Computed values

Task: estimate the PET-OMAD-S (machine-learned potential) result for silver metasilicate [Cmcm].
Answer: GH 27.70 GPa, Young's modulus E in the Hill approximation 73.57 GPa, Hill-averaged Poisson ratio 0.328, polycrystalline longitudinal sound velocity 4.360 km/s, aggregate shear-wave velocity VS 2.207 km/s and Debye temperature from elastic constants 304.2 K

Q: What does r2SCAN give for SrCdSe4C4N4 [P-1]?
A: The E_f is -0.09 eV/atom.

Task: estimate the r2SCAN result for MnIr2Ge [I4/mmm].
Answer: largest site-resolved magnetic moment 3.73 Bohr magnetons, net magnetization 0.00 T, spin polarization ratio at the Fermi energy (absolute value) 0.0 % and energy by which FM order is favored over the best competing order -58 meV per magnetic atom

Task: estimate the r2SCAN+U, by a search for non-collinear orders result for Sr3MnAsF5 [R3m].
Answer: net magnetic moment (non-collinear calculation) 0.00 μB per formula unit

Task: estimate the vdW-DF3-opt2 result for NbHfTe [P4/nmm] (treated as non-magnetic).
Answer: E_f -0.46 eV/atom

Q: What does PBE give for SnPbCa2O6 [P4/mmm] (remark: doubtful)?
A: The average DOS within approximately ±0.2 eV of the Fermi level is 0.012 states/eV per atom.

Q: What does r2SCAN+rVV10 with independent particles and HSE06's gap give for Sn2AgLiTe3 [R3m] (gap: HSE06, wavelength: 589, thickness: 500)?
A: The electronic contribution to the relative permittivity at the independent-particle level is 20.34.

Q: What does PBEsol give for Zr2TiN [P63/mmc]?
A: The E_f is -0.90 eV/atom.